Simulation summary

Ag6 Mg1 Zn5 [Cmmm]; r2SCAN meta-GGA; per-atom electron population of the occupied Ag(4d) states: 9.9; barycentre of the filled part of the Ag 4d band referenced to the Fermi energy: -5.42 eV; per-atom electron population of the occupied Zn(3d) states: 10; barycentre of the filled part of the Zn 3d band referenced to the Fermi energy: -7.81 eV
Pt2Ge (10-11)/LaZn5 (11-21) interface; r2SCAN+rVV10; work of separation: 3.50 J m⁻²; shortest nearest-neighbour distance across the interface: 2.50 angstrom; contact potential Vc: 1.44 eV
Ag2 Br8 Te1 Tl1 [P2/m]; r2SCAN+rVV10; avg. Bader vol. (Tl): 26.3 Å^3; avg. Bader vol. (Ag): 19.7 Å^3; avg. Bader vol. (Te): 20.4 Å^3; avg. Bader vol. (Br): 35.2 Å^3
Ba6 Cl2 O12 Pt1 Ru2 [P-3m1], calculated at 300 K; r2SCAN meta-GGA; Λ_median of heat-carrying phonons: 8.0 nm; median group speed of heat-conducting phonon modes: 2.0 km/s; median relaxation time of heat-carrying phonons: 4.0 ps
zirconium disulphide [R-3m], Ta_Zr; r2SCAN+rVV10 with HSE06 band edges (remark: further charges may be stable); number of unpaired electrons (q = +1): 0.00; number of unpaired electrons (q = 0): 1
Co2 Ni4 Pd3 [C2/m]; r2SCAN meta-GGA; shear modulus: 69.2 GPa; Young's modulus: 186 GPa; Poisson ratio (ν): 0.34; calculated density: 10.2 g/cm3; B: 198 GPa; A^U: 2.5
Cd1 Zr2 [I4/mmm]; r2SCAN meta-GGA; number of interstitial electrons per formula unit: 0.08
Cu1 Ge1 Rh1 S4 [Imma], calculated at 600 K; r2SCAN meta-GGA; κph: 5.4 W/m-K; κL (isotopically pure): 5.4 W/m-K; lattice thermal conductivity of a polycrystal with 100 nm grains: 3.2 W/m-K; lattice thermal diffusivity αL: 2.3 mm²/s; constant-volume volumetric heat capacity ρc_v: 2.32 MJ/(m³ K); anharmonic phonon linewidth as a percentage of phonon frequency (weighted by heat capacity): 2.2
zinc-blende gallium monoarsenide [F-43m], Cu_Ga-Ga_As complex; HSE06 hybrid DFT (remark: Cu_Ga–Ga_As can rearrange into a lower defect; shallow levels aren't counted); lowest stable charge state q_min: -2 e
Ag1 P1 Sr2 [R-3m]; r2SCAN+rVV10 shifted to the HSE06 gap; n∞: 3.05; ε∞: 9.29; real refractive index (589 nm): 4.01; long-wavelength refractive-index anisotropy: 0.163; birefringence (λ = 589 nm): 0.108; optical absorption edge at 1 μm⁻¹ (direct transitions only): 1.25 eV
La1 Sn1 Zn1 [P6_3/mmc]; HSE06 + SOC; thermopower S (undoped, a direction, 300 K): -16 uV/K; thermopower S (undoped, a direction, 600 K): -29 uV/K; thermopower S (undoped, a direction, 900 K): -36 uV/K; c-axis Seebeck coefficient αc (undoped, T = 300 K): -22 uV/K; c-axis Seebeck coefficient αc (undoped, T = 600 K): -36 uV/K; c-axis Seebeck coefficient αc (undoped, T = 900 K): -44 uV/K
Cl2 F4 K2 Sn1 [I4/mmm]; r2SCAN meta-GGA; EFG Vzz (Cl): 14.1 ×10²¹ V/m²; quadrupole asymmetry parameter for chlorine: 0.00; Cl NQCC (absolute value): 27.9 MHz; highest Cl NQR frequency: 13.9 MHz; EFG Vzz (F): 11.0 ×10²¹ V/m²; quadrupole asymmetry parameter for fluorine: 0.08
Y4CNS2 [P2/m]; HSE06 hybrid DFT; volume per atom: 18.1 Å³ per atom
Co1 Cs3 F8 K3 [C2/m]; r2SCAN+U shifted to the HSE06 gap; optical absorption edge at 1 μm⁻¹ (direct transitions only): 6.35 eV; theoretical absorption threshold measured from the band-gap energy: 2.47 eV; optical absorption edge at 10 μm⁻¹ (direct transitions only): 8.17 eV; α_direct at λ = 589 nm: 0.00 per μm; maximum theoretical PV efficiency for a 0.5-micrometer-thick absorber (direct absorption only): 0.0 %
C14H24Br3CoN4 [P-1]; r2SCAN+rVV10; per-atom electron population of the occupied N(2p) states: 3.3; centroid of the occupied N 2p PDOS (E_VBM = 0): -5.36 eV; per-atom electron population of the occupied H(1s) states: 0.6; centroid of the occupied H 1s PDOS (E_VBM = 0): -5.39 eV; per-atom electron population of the occupied Co(3d) states: 7.4; centroid of the occupied Co 3d PDOS (E_VBM = 0): -1.74 eV
Bi3 O7 Sn1 [C222_1]; HSE06 hybrid DFT; max abs(m) in O atomic spheres: 0.28 μB
C5 Hf1 W4(10-10) surface [P6_3/mmc]; r2SCAN meta-GGA; work function Φ: 4.73 eV
Au2 Ba1 S3 Se1 Si1 [P1]; r2SCAN meta-GGA (remark: signs depend on the cell's orientation); second-harmonic generation coefficient d13: 8.71 pm/V; second-harmonic generation coefficient d12: -7.64 pm/V; second-harmonic generation coefficient d33: -3.46 pm/V; second-harmonic generation coefficient d32: 3.16 pm/V; second-harmonic generation coefficient d16: -2.38 pm/V; second-harmonic generation coefficient d23: -1.26 pm/V
Ba1 Bi6 O20 P4 [P-1], electrons in the conduction band; r2SCAN + SOC; highest power factor normalised by the relaxation time at 300 K: 9.9 ×10¹⁰ W/(m K² s); highest power factor normalised by the relaxation time at 600 K: 11 ×10¹⁰ W/(m K² s); highest power factor normalised by the relaxation time at 900 K: 10 ×10¹⁰ W/(m K² s)
Ta8Rh [I4/mmm]; PBEsol + SOC; electron-phonon resistivity at 300 K: 21.0 uOhm cm
lithium manganese(III,IV) oxide [C2/m]; r2SCAN+U; m*_DOS (electrons): 0.59 m₀; effective density of states for electrons at T = 300 K: 1.1e+19 per cm³; energy separation to the next conduction band of the same spin: 0.30 eV; separation between the spin-up and spin-down conduction band minima: 0.18 eV; hole mass: 2.5 m₀; hole DOS effective mass: 3.7 m₀
lithium zinc orthogermanate [Pmn2_1], p-type carriers; r2SCAN + SOC; Seebeck coefficient S at T = 900 K and doping concentration 1e+18 cm⁻³: 897 uV/K; Seebeck coefficient S at T = 900 K and doping concentration 1e+19 cm⁻³: 698 uV/K; Seebeck coefficient S at T = 900 K and doping concentration 1e+20 cm⁻³: 500 uV/K; Seebeck coefficient S at T = 900 K and doping concentration 1e+21 cm⁻³: 303 uV/K
As2 Eu1 Zr1 [R-3m]; r2SCAN meta-GGA; spectral position of the reflectivity minimum: 410 nm; reflectance at the dip minimum: 32 %
B3 Cd4 Nd1 O10 [Cm]; HSE06 hybrid DFT (remark: 4f levels left out); theoretical min. direct gap: 3.85 eV